Computed values

We ran PBEsol on CuHfPSi [P4/nmm] and found that its conventional cell volume is 116.4 Å³ and its number of atoms in the cell is 8.